First-principles data

LaPdSi [I41md] by HSE06 hybrid DFT → average volume per atom 22 Å³ per atom
tetragonal La3Fe2Si2N3 [I4/mmm, tetragonal] by r2SCAN meta-GGA → theoretical band-gap energy 0.0 eV